DFT results

Crystal  Symmetry  Case  Method  Result
PtCoBaP$_2$  I$\bar{4}$m2  -  SevenNet-l3i5 (machine-learned potential)  minimum optical phonon frequency ω$_{min}$ at the Γ point (imaginary modes negative) 18.03 1/cm
VAu  P4/nmm  -  r²SCAN  minimum optical phonon frequency ω$_{min}$ at the Γ point (imaginary modes negative) 102.8 1/cm
InBi$_3$Se$_3$Te$_3$  R3m  -  PET-MAD-S 1.6+D3(BJ) (machine-learned potential)  minimum optical phonon frequency ω$_{min}$ at the Γ point (imaginary modes negative) 17.40 1/cm
Ga2Al4PNAs4  Cm  +4.5% shear strain between [001] and [010]  r²SCAN  minimum optical phonon frequency ω$_{min}$ at the Γ point (imaginary modes negative) 81.72 1/cm
NbLiNa$_2$S$_4$  P$\bar{4}$2m  -  r²SCAN  minimum optical phonon frequency ω$_{min}$ at the Γ point (imaginary modes negative) 42.49 1/cm; average high-frequency dielectric constant 2.478; isotropically averaged refractive index n(λ → ∞) 1.574; signed birefringence (n$_ε$ − n$_ω$) 0.087
Pt$_3$Hf$_5$  P4/mmm  -  PET-OMat-S (machine-learned potential)  minimum optical phonon frequency ω$_{min}$ at the Γ point (imaginary modes negative) 38.60 1/cm
B$_3$P$_2$Sb  Imm2  pressurized to 4 GPa  GGA-PBEsol  minimum optical phonon frequency ω$_{min}$ at the Γ point (imaginary modes negative) 169.4 1/cm; mean phonon thermal conductivity κ$_{ph}$ at a temperature of 300 K 163.2 W m⁻¹ K⁻¹; isotropic average of the lattice thermal conductivity tensor at 300 K in the absence of isotopic disorder 181.9 W m⁻¹ K⁻¹
SiS$_2$  P3$_2$21  pressurized to 4.5 GPa  r²SCAN  minimum optical phonon frequency ω$_{min}$ at the Γ point (imaginary modes negative) 80.98 1/cm; average high-frequency dielectric constant 5.877; isotropically averaged refractive index n(λ → ∞) 2.424; signed birefringence (n$_ε$ − n$_ω$) 0.134